DFT results

1. Ag7Mg7Fe3AlO3F27 (P3): r2SCAN+U heat of formation -2.73 eV per atom